[PBEsol] Hf2Pd (I4/mcm): cell volume V (12 atoms) = 228.9 Å³
[r2SCAN] Sc2InSe4 (C2/m): cell volume V = 719.3 Å³, number of formula units Z = 4
[LDA] FeGe3La (I4mm): cell volume V (10 atoms) = 178.2 Å³
[r2SCAN+rVV10] AlGa2B3N3As3 (P-62m): cell volume V (12 atoms) = 191.7 Å³, volume per atom = 15.98 Å³
[PET-OMat-S (machine-learned potential)] CMn2Zn (R-3m): cell volume V (hexagonal axes) = 134.5 Å³, number of formula units Z = 3
[PBE] La2O4Yb (R-3m): cell volume V (hexagonal axes, Z = 3) = 341.9 Å³
[r2SCAN] antifluorite Na2S: cell volume V = 272.6 Å³, number of atoms in the cell = 12, volume per atom = 22.71 Å³
[MACE-MPA-0 (machine-learned potential)] Co2Cu3NiRu (Fmm2): cell volume V = 332.5 Å³, number of formula units Z = 4
[SevenNet-l3i5 (machine-learned potential)] Mg2O4SnZn (Cmmm): cell volume V (16 atoms) = 187.7 Å³
[PBEsol] half-Heusler GaLiSi: cell volume V (Z = 4) = 203.7 Å³
[SevenNet-l3i5 (machine-learned potential)] GeSn (P63mc): cell volume V = 116.6 Å³, number of formula units Z = 2
[optB86b-vdW] B2 AlTi (Pm-3m): cell volume V = 31.86 Å³, number of formula units Z = 1